[r2SCAN+rVV10] tetragonal InMg₂AgTe₄ (space group No. 121): net magnetic moment = 0.00 μB per atom
[r2SCAN+rVV10] cubic ScY₃O₆ (space group No. 206): net magnetic moment = 0.00 μB per atom
[DFT-PBEsol] tetragonal HgNi₂Sc₃ (space group No. 123): lowest optical phonon at the zone centre (negative if imaginary) = 68.49 cm⁻¹
[DFT-r2SCAN] orthorhombic magnesium silicon diphosphide (space group No. 33) (remark: signs depend on the cell's orientation): piezoelectric stress coefficient (e15) = -0.18 C/m², piezoelectric stress coefficient (e24) = -0.08 C/m², piezoelectric stress coefficient (e31) = -0.17 C/m², piezoelectric stress coefficient (e32) = -0.21 C/m², piezoelectric stress coefficient (e33) = 0.36 C/m²
[r2SCAN+rVV10 shifted to the HSE06 gap] SrYbI4 (space group P2/m): onset of direct absorption at 1 per μm = 3.10 eV, theoretical onset above band gap = 0.04 eV, onset of direct absorption at 10 per μm = 7.00 eV, direct absorption at 589 nm = 0.00 per μm, efficiency of an ideal solar cell 0.5 μm thick by direct absorption = 3.5 %
[DFT-r2SCAN] tetragonal ordered W₀.₇₅Mo₀.₂₅Cr (space group No. 123): shear modulus = 138 GPa, Young's modulus = 355 GPa, Poisson ratio = 0.29, density = 13 g/cm³, hydrostatic bulk modulus = 278 GPa, universal anisotropy index = 0.25
[r2SCAN+rVV10] monoclinic C₁₅H₁₁FO (space group No. 9): mean Bader charge (C) = 0.07 e, mean Bader charge (H) = 0.08 e, mean Bader charge (O) = -1.19 e, mean Bader charge (F) = -0.70 e
[DFT-r2SCAN] monoclinic hafnium pyroarsenate (space group No. 14): electron density of states mass = 0.58 m_e, effective density of conduction states at 300 K = 1.1e+19 per cm³, distance to the next conduction band = 0.25 eV, hole mass = 42 m_e, hole density of states mass = 20 m_e, effective density of valence states at 300 K = 2.2e+21 per cm³
[DFT-r2SCAN] orthorhombic Ga₆Au₂Pd (space group No. 71): reflectance (450 nm) = 68 %, reflectance (550 nm) = 55 %, reflectance (633 nm) = 62 %, reflectance (650 nm) = 65 %
[DFT-r2SCAN] tetragonal RhSc₂Ge₂ (space group No. 127): shear modulus = 58.9 GPa, Young's modulus = 153 GPa, Poisson ratio = 0.30, density = 6.46 g/cm³, hydrostatic bulk modulus = 127 GPa
[DFT-r2SCAN] tetragonal Al₄NAs₂P (space group No. 82): lowest optical phonon at the zone centre (negative if imaginary) = 133.5 cm⁻¹
[DFT-r2SCAN] orthorhombic In₄Zn₂Mg₅ (space group No. 55): absorption of a small sphere in water (400 to 700 nm) = 6.7 μm²/μm³, absorption of a small sphere in water (700 to 1350 nm) = 1.3 μm²/μm³
[DFT-HSE06] tetragonal In₃AgP₂Te₂ (space group No. 115), F substitutional on Te (FTe): transition level above valence band (+1/0) = 0.72 eV, transition level below conduction band (+1/0) = 0.00 eV
[r2SCAN+rVV10] triclinic C₁₈H₁₂O₁₄Y₂ (space group No. 2): electron density of states mass = 3.1 m_e, effective density of conduction states at 300 K = 1.4e+20 per cm³, distance to the next conduction band = 0.21 eV, hole mass = 37 m_e, hole density of states mass = 15 m_e, effective density of valence states at 300 K = 1.5e+21 per cm³
[r2SCAN+DMFT at 600 K] popovite (Cu₅O₁₀As₂): magnetic ions' share of the states at the poorer edge of the gap by DMFT, taken as 0 if there is no gap or a wide band sets it = 54 %
[DFT-r2SCAN] tetragonal ZnAgMn (space group No. 129): elastic constant (C11) = 144 GPa, elastic constant (C12) = 53.3 GPa, elastic constant (C13) = 90.3 GPa, elastic constant (C33) = 95.8 GPa, elastic constant (C44) = 66.2 GPa, elastic constant (C66) = 37.0 GPa
[r2SCAN+SOC] rhombohedral Bi₂TeS₂ (space group No. 160), electrons in the conduction band (remark: The undoped crystal's own electrons and holes change the coefficient by 10 μV/K or more up to 10¹⁹ per cm³ at 600 K and up to 10¹⁹ at 900 K, and the second set's often at heavier doping and lower temperature too. Those values hang on the gap, and on giving electrons and holes the same relaxation time. r2SCAN usually makes a gap too narrow. HSE06 gives these bands a gap of 0.31 eV): Seebeck coefficient at 900 K (doping 1e+18 per cm³) = -58 μV/K, Seebeck coefficient at 900 K (doping 1e+19 per cm³) = -110 μV/K, Seebeck coefficient at 900 K (doping 1e+20 per cm³) = -140 μV/K
[DFT-r2SCAN] Ru5Si (space group P2/m): volume = 13.4 Å³ per atom
[DFT-HSE06] orthorhombic PaFePb₂O₈ (space group No. 65): theoretical least direct gap = 2.47 eV
[DFT-r2SCAN] monoclinic Pd₃Mg₉La (space group No. 12): field gradient Vzz (La) = 6.73 ×10²¹ V/m², field gradient's asymmetry (La) = 0.06, quadrupole coupling size (La) = 33.5 MHz, highest NQR line (La) = 7.18 MHz
[DFT-r2SCAN] orthorhombic MnVZr (space group No. 38): net magnetic moment = 0.00 μB per atom
[r2SCAN+SOC] cubic Cu₄AgTi (space group No. 216): density of states within about 0.2 eV of the Fermi level = 0.658 states/eV per atom
[DFT-HSE06] tetragonal MnCs₂Br₄Cl₂ (space group No. 139): sizes of the largest moments within atomic spheres (Mn) = 3.39 μB
[G0W0@r2SCAN] trigonal In₂Ag₃ (space group No. 164): lifetime of electrons at 2 eV by G0W0 = 13.7 fs, inelastic mean free path of electrons at 2 eV by G0W0 = 14.7 nm, inelastic mean free path of electrons at 5 eV by G0W0 = 4.0 nm, lifetime of holes at 2 eV by G0W0 = 13.8 fs, inelastic mean free path of holes at 2 eV by G0W0 = 14.0 nm
[DFT-r2SCAN] monoclinic In₃Bi₂O₈ (space group No. 12): net spin moment (with spin-orbit coupling) = 0.65 μB per formula unit
[DFT-r2SCAN] monoclinic ordered YTe₀.₂₅Se₀.₅S₀.₂₅ (space group No. 10): states at the Fermi level per eV per atom of its element (Y 4d) = 0.58, states at the Fermi level per eV per atom of its element (Te 5s) = 0.005, states at the Fermi level per eV per atom of its element (Te 5p) = 0.058, states at the Fermi level per eV per atom of its element (Se 4p) = 0.052, states at the Fermi level per eV per atom of its element (S 3p) = 0.037
[r2SCAN+rVV10] monoclinic CsOH·3H₂O (space group No. 14): elastic constant (C44) = 8.2 GPa, elastic constant (C55) = 7.1 GPa, elastic constant (C66) = 3.8 GPa, elastic constant (C15) = -0.4 GPa, elastic constant (C25) = -1.0 GPa, elastic constant (C35) = 1.1 GPa
[HSE06+SOC] rhombohedral moly disulfide, free holes: highest power factor over relaxation time (with a coefficient of at least 100 microvolt per K, 900 K) = 19 ×10¹⁰ W/(m K² s)
[DFT-r2SCAN] monoclinic RhAg₃F₆ (space group No. 14): elastic constant (C44) = 10.5 GPa, elastic constant (C55) = 11.2 GPa, elastic constant (C66) = 8.9 GPa, elastic constant (C15) = 3.7 GPa, elastic constant (C25) = 2.5 GPa, elastic constant (C35) = 12.4 GPa
[B3PW91] Mg2Hg2ZnTe5 (space group I-4m2): theoretical band gap = 1.66 eV
[r2SCAN+U] orthorhombic Fe₂Sr₃O₅ (space group No. 71): volume = 14.6 Å³ per atom
[r2SCAN+rVV10] rhombohedral NbHPo₂ (space group No. 160): quadrupole coupling size (H) = 0.029 MHz, highest NQR line (H) = 0.022 MHz